Calculated properties

According to PET-OMAD-S (machine-learned potential), intermetallic Sr₂Pb [Fm-3m, No. 225] has a lowest zone-center optical phonon frequency (negative if imaginary) of 85.27 cm⁻¹, an average linear thermal expansion coefficient at 300 K of 19.24 ppm/°C, an overall Grueneisen parameter (T = 300 K) of 1.243, an isobaric heat capacity C_p at T = 300 K of 75.60 J/(mol K) and an absolute entropy at 298.15 K of 160.56 J/(mol K).
According to r2SCAN, intermetallic Ba₉Al₄ [I4/m, No. 87] has a convex hull distance ΔE_hull of 51 meV atom⁻¹, an E_coh per atom of 2.63 eV/atom, a density of states at the Fermi energy of 1.22 per eV per atom, a γ_bare of 37.6 mJ/(mol K²) and a volumetric mass density of 3.91 g/cc.
According to PBEsol+DMFT, the calcium vanadium oxide Ca₃V₂O₇ [I4/mmm, No. 139] has a Sommerfeld coefficient γ of 14.22 mJ/(mol K²).
At the PBEsol+DMFT level, the (111) surface of nickel nitride Ni₈N [Fm-3m, No. 225] (slab thickness = 12.3 Å) shows a Sommerfeld coefficient γ of 96.39 mJ/(mol K²).
At the r2SCAN level, ThCr2Si2-type LaCo₂P₂ shows a C_v(50 K) of 25.0 J/(mol K), a C_v(100 K) of 60.0 J/(mol K), a C_v(200 K) of 97.5 J/(mol K), a C_v(298 K) of 110.5 J/(mol K), a C_v(600 K) of 121.0 J/(mol K) and a C_v(1000 K) of 123.5 J/(mol K).
According to r2SCAN, L21 Fe₂TiSb has a convex hull distance ΔE_hull of 137 meV atom⁻¹, an E_coh per atom of 4.29 eV/atom, a density of states at the Fermi energy of 0.29 per eV per atom, a γ_bare of 2.68 mJ/(mol K²), a volumetric mass density of 8.38 g/cc and a formation energy per atom including spin-orbit coupling of -0.143 eV/atom.
According to r2SCAN, harmonic, at constant volume, the platinum molybdenum oxide Pt₂MoO₄ [C2/c, No. 15] has a lattice specific heat at 298 K in the harmonic approximation (r2SCAN) of 131.6 J/(mol K).
At the PBEsol+DMFT level, the scandium tantalum niobium germanide Sc₂TaNbGe₂ [P-4m2, No. 115] shows a Sommerfeld coefficient γ of 18.984 mJ/(mol K²).
At the PBEsol+DMFT level, L12 TiCo₃ [Pm-3m, No. 221] (uniaxial [111] strain of +1.6%) shows a Sommerfeld coefficient γ of 23.528 mJ/(mol K²).
At the PBEsol+DMFT level, HfNiCuAl [P-3m1] shows a Sommerfeld coefficient γ of 5.128 mJ/(mol K²).
At the r2SCAN+U level, Ca1 Cl1 Fe1 O2 [C2/m, No. 12] shows a C_v(50 K) of 18.0 J/(mol K), a C_v(100 K) of 49.5 J/(mol K), a C_v(200 K) of 86.5 J/(mol K), a C_v(298 K) of 103.0 J/(mol K), a C_v(600 K) of 118.5 J/(mol K) and a C_v(1000 K) of 122.5 J/(mol K).
According to r2SCAN, V5Mo6Al [Cmmm] has a convex hull distance ΔE_hull of 80 meV atom⁻¹, an E_coh per atom of 5.16 eV/atom, a density of states at the Fermi energy of 0.81 per eV per atom, a γ_bare of 22.9 mJ/(mol K²) and a volumetric mass density of 8.13 g/cc.
According to a learned potential, harmonic, at constant volume, without any electrons' part, on a structure that the potential relaxed and DFT didn't, Al2GeTe [I-42d] has a MLIP harmonic C_V(298 K) of 90.0 J/(mol K).
According to r2SCAN, intermetallic La₅AgAl₄ [P4/mmm, No. 123] has a convex hull distance ΔE_hull of 69 meV atom⁻¹, an E_coh per atom of 4.05 eV/atom, a density of states at the Fermi energy of 0.50 per eV per atom, a γ_bare of 11.9 mJ/(mol K²) and a volumetric mass density of 5.45 g/cc.
According to r2SCAN, intermetallic Sc₂RhAg [Fm-3m, No. 225] has a convex hull distance ΔE_hull of 47 meV atom⁻¹, an E_coh per atom of 4.71 eV/atom, a density of states at the Fermi energy of 0.62 per eV per atom, a γ_bare of 5.88 mJ/(mol K²) and a volumetric mass density of 6.89 g/cc.
According to r2SCAN, Ti6C3ON2 [C2/m] has a convex hull distance ΔE_hull of 4 meV atom⁻¹, an E_coh per atom of 6.94 eV/atom, a density of states at the Fermi energy of 0.32 per eV per atom, a γ_bare of 9.0 mJ/(mol K²) and a volumetric mass density of 5.16 g/cc.
At the PBEsol+DMFT level, the potassium cobalt phosphide KCo₂P₂ [I4/mmm, No. 139] shows a Sommerfeld coefficient γ of 6.380 mJ/(mol K²).
At the r2SCAN level, BaAl(BO3)F2 [P63/m] shows a C_v(50 K) of 28.0 J/(mol K), a C_v(100 K) of 62.4 J/(mol K), a C_v(200 K) of 109.6 J/(mol K), a C_v(298 K) of 137.6 J/(mol K), a C_v(600 K) of 175.2 J/(mol K) and a C_v(1000 K) of 188.8 J/(mol K).
At the r2SCAN+rVV10 level, a-(ZrO₂)₀.₇₁₇(SrO)₀.₁₉₆(Al₂O₃)₀.₀₈₇ (remark: a learned potential made the glass) shows a phonon entropy at 300 K of 2.32 k_B per atom and a zero point energy E_ZP of 68.3 meV atom⁻¹.
At the PBEsol+DMFT level, Nb [R-3m, No. 166] shows a Sommerfeld coefficient γ of 3.873 mJ/(mol K²). As measured, Nb (Im-3m) has a Sommerfeld coefficient of 7.8 mJ/(mol K²) (normal state, low-temperature specific heat).
According to r2SCAN, CaLa2YFe [P4/mmm] has a convex hull distance ΔE_hull of 169 meV atom⁻¹, an E_coh per atom of 3.58 eV/atom, a density of states at the Fermi energy of 0.87 per eV per atom, a γ_bare of 10.30 mJ/(mol K²) and a volumetric mass density of 4.56 g/cc.
According to r2SCAN, B2 Co6 Ge1 [Immm, No. 71] has a convex hull distance ΔE_hull of 64 meV atom⁻¹, an E_coh per atom of 5.04 eV/atom, a density of states at the Fermi energy of 0.69 per eV per atom, a γ_bare of 14.58 mJ/(mol K²) and a volumetric mass density of 8.59 g/cc.
According to PBEsol+DMFT, Cr2C [I4/mcm] (on the lattice of Cr2B) has a Sommerfeld coefficient γ of 7.617 mJ/(mol K²).
At the a learned potential, harmonic, on a structure that the potential relaxed and DFT didn't level, SrCa2P2 [P-3m1] shows a first phononic band gap edge ratio from a machine-learned interatomic potential (upper/lower, 1 when there is no gap) of 1, a ZPE (MLIP) of 33.8 meV atom⁻¹ and a vibrational entropy at 298 K from a machine-learning potential of 158.5 J/(mol K).